PdTe (R-3m) by r2SCAN+rVV10 → conventional cell volume (hexagonal axes) 271.7 Å³, number of formula units Z 6
Zr3Nb2Si3N (P63/mcm) by DFT (r2SCAN) → conventional cell volume (18 atoms) 284.9 Å³, volume per atom 15.83 Å³
MgPt3Ga2 (P6/mmm) by DFT (r2SCAN) → conventional cell volume 106.7 Å³, number of formula units Z 1
YbTe (Fm-3m) by r2SCAN+rVV10 → conventional cell volume 241.4 Å³, number of formula units Z 4
As2Se (Cmcm) by r2SCAN+D4 → conventional cell volume (12 atoms) 323.5 Å³
LaZnHfAs3 (P21/m) by DFT-PBEsol → conventional cell volume 264.2 Å³, number of formula units Z 2, volume per atom 22.01 Å³
As3S6I (P-1) by r2SCAN+rVV10 → conventional cell volume (20 atoms) 569.6 Å³
ScFeC2 (Amm2) by SevenNet-0 (machine-learned potential) → conventional cell volume 86.76 Å³, number of atoms in the cell 8
Mo3TiSe4Te4 (Pm) by r2SCAN+rVV10 → conventional cell volume 285.9 Å³, number of formula units Z 1
Ba3Ti2ZrO9 (Cmmm) by MACE-MPA-0 (machine-learned potential) → conventional cell volume 416.1 Å³, number of formula units Z 2
SnB2Se4 (I422) by DFT (r2SCAN) → conventional cell volume 302.8 Å³, number of formula units Z 2, volume per atom 21.63 Å³
K2SnF6 (P-3m1) by DFT (LDA) → conventional cell volume (9 atoms) 124.6 Å³
Ta4B3 (R3m) by DFT-PBE → conventional cell volume (hexagonal axes, Z = 3) 280.6 Å³
In4Te3 (Pnnm) by r2SCAN+D4 → conventional cell volume (Z = 4) 910.3 Å³, volume per atom 32.51 Å³
melilite-type Sr2MgSi2O7 by vdW-DF-cx → conventional cell volume 332.2 Å³, number of atoms in the cell 24
Ta3Ni (Pm-3n) by DFT-PBEsol → conventional cell volume (8 atoms) 127.9 Å³, volume per atom 15.98 Å³
TiMoSe3Te (P3m1) by PBE+D3(BJ) → conventional cell volume 127.9 Å³, number of atoms in the cell 6, volume per atom 21.32 Å³
Mg2YCu2Ge2 (R-3m) by DFT-PBEsol → conventional cell volume (hexagonal axes, 21 atoms) 368.1 Å³, volume per atom 17.53 Å³
Rb2IrO2F4 (C2/m) by hybrid DFT (HSE06) → conventional cell volume (Z = 2) 311.3 Å³
CsLaZnTe3 (Cmcm) by PET-MAD-S 1.6 (machine-learned potential) → conventional cell volume 947.1 Å³, number of atoms in the cell 24
(H3O)3Cd3(HCl)3I6ClF2 (Cm) by r2SCAN+rVV10 → conventional cell volume 1171 Å³, number of atoms in the cell 60
K2Sn2S5 (C2/c) by r2SCAN+rVV10 → conventional cell volume 939.6 Å³, number of formula units Z 4
W5Mo (P4/mmm) by r2SCAN+SOC → conventional cell volume (6 atoms) 95.21 Å³
Hf2ZrC3 (I4/mmm) by optB86b-vdW → conventional cell volume 151.1 Å³, number of formula units Z 2